DFT results

VSn2 on ZnO(10-10) was studied in r²SCAN with HSE06 band edges (remark: this method failed its lab check), where its Schottky barrier to the conduction band equals 0.07 eV and its Schottky barrier to the valence band equals 2.43 eV.

Within DFT-r2SCAN, LaIrSiP (space group P4/nmm) is found to have a ΔEf of -1.3 eV atom⁻¹.